DFT results

formula  space group  system  functional  remark  result
Sc5S7  No. 12  -  r²SCAN  -  bulk elastic modulus 90 GPa
a-GeAsTeS (atomic ratio Ge:As:Te:S = 24:5:35.5:35.5)  -  -  HSE06  a learned potential made the glass  theoretical bandgap energy with band tails omitted 1.840 eV
a-MgO0.73N0.18–InAlAs2 interface  -  -  r²SCAN with hybrid band edges  a learned potential made the glass; this method failed its lab check  conduction-band edge of MgO0.73N0.18 above that of InAlAs2 0.876 eV; valence-band edge of InAlAs2 above that of MgO0.73N0.18 1.582 eV
C11H11NO5Zn(10-2) surface  No. 2  top layer H (out of COH2), then CH2 (out of C5H3), a half-occupied layer of H, O (out of O2H), a half-occupied layer of H, OH (out of O2H), a half-occupied layer of H, N, C4H (out of C5H3), C, ZnCH, O, 3 C, COH (out of COH2) and H, from the bulk band edges  HSE06  -  surface EA 2.20 eV
PbFe4As10O22  P-1  +1% biaxial strain in the (001) plane, other dimensions held  LDA  not the ground state  largest single-site spin moment (m_max) 4.137 μ_B
NiMg2La  No. 63  -  r²SCAN  -  DOS at E_F 0.61 per eV per atom
K3AuGe4  Pmmn  -  HSE06 with spin–orbit coupling  -  intrinsic Seebeck coefficient at 600 K with DOS scattering -265 μV K⁻¹; intrinsic Seebeck coefficient at 900 K with DOS scattering -111 μV K⁻¹
AlGaZnAg3  No. 11  -  r²SCAN  -  shear modulus 19.3 GPa; modulus of elasticity 54.2 GPa; Poisson ratio 0.41; crystal density 8.23 g/cc; B 95.0 GPa; elastic anisotropy index Aᵁ 5.0